Computed values

## YNi12B6 (No. 166)
DFT-r2SCAN results
ρλ along the worst axis: 14.8 ×10⁻¹⁶ Ω m²

## Co3Ni2Ir3 (No. 12)
DFT-r2SCAN results
ρλ along the worst axis: 10.6 ×10⁻¹⁶ Ω m²
spin polarization of the current: 13 %

## BaSrAl (No. 107)
DFT-r2SCAN results
ρλ along the worst axis: 41.3 ×10⁻¹⁶ Ω m²
spin polarization of the current: 2 %

## WCoSi (No. 62)
DFT-r2SCAN results
ρλ along the worst axis: 29.1 ×10⁻¹⁶ Ω m²

## ScCr2B6 (Immm)
DFT-r2SCAN results
ρλ along the worst axis: 23.3 ×10⁻¹⁶ Ω m²

## Ca2Co2As2N (No. 12)
DFT-r2SCAN results
ρλ along the worst axis: 51.6 ×10⁻¹⁶ Ω m²

## SrCoSi2 (No. 63)
DFT-r2SCAN results
ρλ along the worst axis: 26.5 ×10⁻¹⁶ Ω m²

## Sc4NiIr3 (I4/mmm)
DFT-r2SCAN results
ρλ along the worst axis: 21.0 ×10⁻¹⁶ Ω m²

## La2RuAgC (P4/mmm)
DFT-r2SCAN results
ρλ along the worst axis: 20.2 ×10⁻¹⁶ Ω m²

## ScMgPt (No. 62)
DFT-r2SCAN results
ρλ along the worst axis: 32.1 ×10⁻¹⁶ Ω m²

## Ca2Pt5P2 (P4/mmm)
DFT-r2SCAN results
ρλ along the worst axis: 35.1 ×10⁻¹⁶ Ω m²

## Sc8CuC4 (No. 87)
DFT-r2SCAN results
ρλ along the worst axis: 113 ×10⁻¹⁶ Ω m²

## HfMoAg (P4/nmm)
DFT-r2SCAN results
ρλ along the worst axis: 17.2 ×10⁻¹⁶ Ω m²

## NbWFe4 (No. 164)
DFT-r2SCAN results
ρλ along the worst axis: 21.3 ×10⁻¹⁶ Ω m²
spin polarization of the current: 3 %

## Ba2Ir3As4 (No. 69)
DFT-r2SCAN results
ρλ along the worst axis: 48.9 ×10⁻¹⁶ Ω m²

## Ru5Pt7 (No. 8)
DFT-r2SCAN results
ρλ along the worst axis: 12.1 ×10⁻¹⁶ Ω m²

## Ti6AlAs2 (No. 189)
DFT-r2SCAN results
ρλ along the worst axis: 55.6 ×10⁻¹⁶ Ω m²

## Hf4AsTe5 (No. 12)
r2SCAN+rVV10 results
ρλ along the worst axis: 140 ×10⁻¹⁶ Ω m²

## Ca2Zn2Ga3 (No. 12)
DFT-r2SCAN results
ρλ along the worst axis: 19.8 ×10⁻¹⁶ Ω m²

## TaFeIrPt (Pmmm)
DFT-r2SCAN results
ρλ along the worst axis: 18.1 ×10⁻¹⁶ Ω m²
spin polarization of the current: -44 %

## CaIn2GaSn (Cmcm)
DFT-r2SCAN results
ρλ along the worst axis: 18.5 ×10⁻¹⁶ Ω m²

## C14 ScFe2 (No. 194)
DFT-r2SCAN results
ρλ along the worst axis: 19.9 ×10⁻¹⁶ Ω m²
spin polarization of the current: 35 %

## Ta4Nb4Pt (I4/mmm)
DFT-r2SCAN results
ρλ along the worst axis: 12.7 ×10⁻¹⁶ Ω m²

## HfRh5Ge (P4/mmm)
DFT-r2SCAN results
ρλ along the worst axis: 10.1 ×10⁻¹⁶ Ω m²

## NiAu2Zn (No. 99)
DFT-r2SCAN results
ρλ along the worst axis: 9.76 ×10⁻¹⁶ Ω m²

## ZrRhGa (No. 189)
DFT-r2SCAN results
ρλ along the worst axis: 27.3 ×10⁻¹⁶ Ω m²

## Th2CuSi3 (No. 187)
DFT-r2SCAN results
ρλ along the worst axis: 35.1 ×10⁻¹⁶ Ω m²

## La2Os2Ge2C (No. 12)
DFT-r2SCAN results
ρλ along the worst axis: 39.4 ×10⁻¹⁶ Ω m²

## Cu6Zn6In (No. 71)
DFT-r2SCAN results
ρλ along the worst axis: 18.5 ×10⁻¹⁶ Ω m²

## LuCuAl (No. 189)
DFT-r2SCAN results
ρλ along the worst axis: 15.4 ×10⁻¹⁶ Ω m²

## NiAu5Zn4 (No. 123)
DFT-r2SCAN results
ρλ along the worst axis: 10.9 ×10⁻¹⁶ Ω m²

## Ag3Zn7Ga2 (No. 10)
DFT-r2SCAN results
ρλ along the worst axis: 14.8 ×10⁻¹⁶ Ω m²